DFT results

r2SCAN+rVV10 run on tetragonal tantalum phosphide (001) on top of tetragonal Pd4Se (001) finished: shortest nearest-neighbor distance across the interface = 2.44 Å, work function difference (TaP minus Pd4Se) = -0.248 eV
r2SCAN+rVV10 run on silica (101) [I-42d] on top of tetragonal SrAu2O4 (110) finished: shortest nearest-neighbor distance across the interface = 1.63 Å